Computed values

Compound  Space group  Method  Remark  Result
Tl₂MnF₆  Fm-3m  r2SCAN+U  -  elastic stiffness constant C11 33.6 GPa; elastic stiffness constant C12 19.8 GPa; elastic stiffness constant C44 6.4 GPa
SrUO₂(SeO₃)₂  P-1  r2SCAN  -  elastic stiffness constant C44 18.9 GPa; elastic stiffness constant C55 34.5 GPa; elastic stiffness constant C66 19.1 GPa; elastic stiffness constant C14 1.3 GPa; elastic stiffness constant C15 11.9 GPa; elastic stiffness constant C16 -5.2 GPa
CoFeTi₄S₈  P-1  r2SCAN  -  elastic stiffness constant C11 142 GPa; elastic stiffness constant C12 41.7 GPa; elastic stiffness constant C13 34.5 GPa; elastic stiffness constant C22 141 GPa; elastic stiffness constant C23 43.9 GPa; elastic stiffness constant C33 154 GPa
Ba₂Au₂In  C2/c  r2SCAN  -  elastic stiffness constant C44 15.7 GPa; elastic stiffness constant C55 17.5 GPa; elastic stiffness constant C66 13.3 GPa; elastic stiffness constant C15 -0.1 GPa; elastic stiffness constant C25 1.4 GPa; elastic stiffness constant C35 3.0 GPa
RbCO₂N₅  Cc  r2SCAN  -  elastic stiffness constant C44 13.8 GPa; elastic stiffness constant C55 9.8 GPa; elastic stiffness constant C66 7.1 GPa; elastic stiffness constant C15 1.2 GPa; elastic stiffness constant C25 4.2 GPa; elastic stiffness constant C35 0.1 GPa
LaNi2In  Pmma  r2SCAN  -  elastic stiffness constant C44 34.0 GPa; elastic stiffness constant C55 5.6 GPa; elastic stiffness constant C66 66.9 GPa
ordered HgGe₀.₅Si₀.₅As₂  I-4  r2SCAN+rVV10  -  elastic stiffness constant C16 0.4 GPa
CoUO₄  Imma  r2SCAN+U  -  elastic stiffness constant C44 55.6 GPa; elastic stiffness constant C55 18.1 GPa; elastic stiffness constant C66 51.2 GPa
TiTa(PO4)3  R3c  r2SCAN  -  elastic stiffness constant C11 241 GPa; elastic stiffness constant C12 115 GPa; elastic stiffness constant C13 88.4 GPa; elastic stiffness constant C33 79.1 GPa; elastic stiffness constant C44 52.6 GPa; elastic stiffness constant C14 -11.2 GPa
TlFe(SO4)2  R-3  r2SCAN+U  -  elastic stiffness constant C15 1.3 GPa
C₆H₇N₂NaO₆  P-1  r2SCAN+rVV10  -  elastic stiffness constant C24 -4.0 GPa; elastic stiffness constant C25 -0.8 GPa; elastic stiffness constant C26 4.5 GPa; elastic stiffness constant C34 -9.4 GPa; elastic stiffness constant C35 -2.5 GPa; elastic stiffness constant C36 2.2 GPa
Au₆ZnSn  C2/m  r2SCAN  elastically unstable  elastic stiffness constant C11 94.5 GPa; elastic stiffness constant C12 91.0 GPa; elastic stiffness constant C13 90.5 GPa; elastic stiffness constant C22 105 GPa; elastic stiffness constant C23 97.1 GPa; elastic stiffness constant C33 180 GPa
Y₂Pt₈B  Amm2  r2SCAN  -  elastic stiffness constant C44 46.0 GPa; elastic stiffness constant C55 55.6 GPa; elastic stiffness constant C66 106 GPa
C₁₁H₁₄N₂O₄  P2₁  r2SCAN+rVV10  -  elastic stiffness constant C11 16.1 GPa; elastic stiffness constant C12 8.2 GPa; elastic stiffness constant C13 12.5 GPa; elastic stiffness constant C22 32.4 GPa; elastic stiffness constant C23 12.1 GPa; elastic stiffness constant C33 23.1 GPa
ordered GeSe₀.₅S₀.₅  Pmc2₁  r2SCAN+rVV10  -  elastic stiffness constant C44 18.6 GPa; elastic stiffness constant C55 20.5 GPa; elastic stiffness constant C66 40.7 GPa
LaMg₃Ir  P2₁/m  r2SCAN  -  elastic stiffness constant C11 112 GPa; elastic stiffness constant C12 32.9 GPa; elastic stiffness constant C13 29.4 GPa; elastic stiffness constant C22 81.0 GPa; elastic stiffness constant C23 29.8 GPa; elastic stiffness constant C33 93.6 GPa